Calculated properties

formula; symmetry; method; result
CmCu2P2; P-3m1, No. 164; DFT (r2SCAN); "interband ε2 (0.5 eV) 18; interband ε2 (0.75 eV) 9.0; interband ε2 (1 eV) 6.0; interband ε2 (1.25 eV) 4.5; interband ε2 (1.5 eV) 4.9; interband ε2 (2 eV) 11"
SmAuAl; Pnma; DFT (r2SCAN); "interband ε2 (0.5 eV) 50; interband ε2 (0.75 eV) 35; interband ε2 (1 eV) 40; interband ε2 (1.25 eV) 29; interband ε2 (1.5 eV) 23; interband ε2 (2 eV) 16"
lanthanum tin phosphide (La2SnP); Cmcm, No. 63; r2SCAN+rVV10; "interband ε2 (3 eV) 12; interband ε2 (5 eV) 6.9"
Sb3Te; Cmcm; r2SCAN+rVV10; "interband ε2 (0.5 eV) 98; interband ε2 (0.75 eV) 77; interband ε2 (1 eV) 70; interband ε2 (1.25 eV) 55; interband ε2 (1.5 eV) 41; interband ε2 (2 eV) 19"
barium palladium germanide (BaPd4Ge); C2/m, No. 12; DFT (r2SCAN); "interband ε2 (0.5 eV) 58; interband ε2 (0.75 eV) 36; interband ε2 (1 eV) 32; interband ε2 (1.25 eV) 26; interband ε2 (1.5 eV) 19; interband ε2 (2 eV) 15"
strontium titanium niobium oxide (SrTi2Nb2O6); P4/mmm, No. 123; r2SCAN+U; "interband ε2 (0.5 eV) 11; interband ε2 (0.75 eV) 12; interband ε2 (1 eV) 10; interband ε2 (1.25 eV) 8.9; interband ε2 (1.5 eV) 7.2; interband ε2 (2 eV) 12"
Sc2GeSe; R-3m, No. 166; DFT (r2SCAN); "interband ε2 (3 eV) 10; interband ε2 (5 eV) 7.8"
intermetallic Sr2RhCu; R3m, No. 160; r2SCAN+rVV10; "interband ε2 (0.5 eV) 61; interband ε2 (0.75 eV) 38; interband ε2 (1 eV) 19; interband ε2 (1.25 eV) 13; interband ε2 (1.5 eV) 13; interband ε2 (2 eV) 13"